Simulation summary

Crystal, Space group, Functional, Calculated gap of one spin [eV]
monoclinic IrPbAg2Cl8, P2/m, HSE06, 2.95
Tl3CrU3S8, R-3m, HSE06, 2.71